We ran r2SCAN on tetragonal LaHf$_{4}$Mo$_{2}$ (space group P4/nmm) and found that its density is 11.29 g/cm³, its energy above competing phases is 89 meV/atom, its cohesive energy is 5.79 eV/atom and its states at Fermi level is 1.12 per eV per atom.
We ran r2SCAN on tetragonal CaRh$_{2}$GaGe (space group I4mm) and found that its quadrupole coupling size (Ge) is 17.3 MHz and its highest NQR line (Ge) is 2.89 MHz.